DFT results

PBEsol+DMFT gives the (001) surface of Mo2IrNiGe2 (P-4m2) (18.9 Å film) an electronic heat capacity coefficient of 31.062 mJ/(mol K²).

PBEsol+DMFT gives Mo1 Pd1 Ta1 Ti1 (P4mm) (+4.5% shear strain between [100] and [001]) an electronic heat capacity coefficient of 7.620 mJ/(mol K²).

r2SCAN+rVV10 gives Cl8 Cu2 Os1 Rb1 (P$\bar{1}$) a distance to the convex hull of 49 meV atom⁻¹, a cohesive energy of 3.34 eV/atom, a density of states at the Fermi energy of 0.16 per eV per atom, a Sommerfeld parameter γ from the bare DOS at E$_F$ of 4.6 mJ/(mol K²), a D$_{calc}$ of 3.79 g/cm³ and a ΔE$_f$ with SOC of -0.996 eV/atom.

r2SCAN predicts that La1 Mg1 Pt2 Sc2 (P$\bar{3}$m1) has a distance to the convex hull of 52 meV atom⁻¹, a cohesive energy of 5.13 eV/atom, a density of states at the Fermi energy of 0.76 per eV per atom, a Sommerfeld parameter γ from the bare DOS at E$_F$ of 10.80 mJ/(mol K²), a D$_{calc}$ of 8.09 g/cm³ and a ΔE$_f$ with SOC of -0.942 eV/atom.